AcFeN2 in P3121 was studied in r²SCAN, where its electron effective mass m_n* (density of states) equals 2.3 m0, its effective conduction band density of states (300 K) equals 8.7e+19 per cm³, its spacing of the two lowest conduction bands in the spin channel of the CBM equals 0.00 eV, its hole mass equals 5.9 m0, its hole density-of-states effective mass equals 15 m0 and its effective valence band density of states (300 K) equals 1.5e+21 per cm³. Ga at the Sn position (Ga_Sn) in Heusler SnTiRu2 (in the growth that favours it most) was studied in r2SCAN with HSE06 band edges (remark: Its formation energy is below zero at every Fermi level, so either the crystal takes up this defect in bulk, or a competing phase that would limit it isn't listed), where its formation energy at the VBM for charge state 0 equals -0.54 eV and its formation energy at the VBM for charge state -1 equals -0.54 eV. C12H9ClN2S in #2 was studied in r2SCAN+rVV10, where its hull distance equals 275 meV/atom, its cohesive energy equals 5.09 eV atom⁻¹ and its crystal density equals 1.55 g/cm^3. Within CHGNet 0.3.0 (machine-learned potential), rhombohedral BaBiO3 in R-3 (-1% uniaxial strain along [0001]) is found to have a ΔE vs. the undeformed cell of 0.415 meV/atom and a tension-positive uniaxial stress of -0.791 GPa.